## TiOF in P4_12_12, No. 92
MACE-MPA-0 (machine-learned potential) results
unit cell volume (Z = 4): 142.0 Å³

## TiPtSi in P-62m, No. 189
r2SCAN results
unit cell volume: 133.3 Å³
number of formula units Z: 3

## BP in P4_2/mnm, No. 136
LDA results
unit cell volume (Z = 4): 95.56 Å³
volume per atom: 11.95 Å³

## CoFe in P-6m2, No. 187
SevenNet-0 (machine-learned potential) results
unit cell volume: 22.66 Å³
number of atoms in the cell: 2